Computed values

crystal  space group  theory  reflectance (450 nm) [%]  reflectance (550 nm) [%]  reflectance (633 nm) [%]  reflectance (650 nm) [%]
Sr2Au5Ga3  P-4m2  DFT (r2SCAN)  54  64  68  68